First-principles data

La2Cu2PbSn (space group P-6m2) by PBEsol -> enthalpy of formation -0.5 eV per atom
GdB3O6 (space group C2/c), (11-1) surface, ending in B (out of BO) over half a plane of O, B, O (out of BO) and O by r²SCAN -> local magnetic moment of the topmost Gd atoms 6.82 Bohr magnetons
MgZn₂S₃(100) slab (space group Imm2), terminated by MgZn₂S₃ over MgZn₂S₃, from the bulk band edges by r²SCAN -> surface ionization energy 6.4 eV
wurtzite BeO (space group P63mc) by r²SCAN -> absolute value of the nuclear quadrupole coupling constant of oxygen 0.071 MHz, highest NQR transition frequency for O 0.021 MHz